First-principles data

Q: What does HSE06 hybrid DFT give for Sn6Ge2TeSe7 (I4/mmm) (remark: doubtful: it includes the strain energy of another functional's geometry)?
A: The excess enthalpy over a mechanical mixture of P4/mmm Sn3GeTe4 and P4/mmm Sn3GeSe4 is -0.567 meV per atom.